1. TaNbCo6 (space group No. 123): SevenNet-0 (machine-learned potential) unit cell volume 96.79 Å³, number of formula units Z 1, volume per atom 12.10 Å³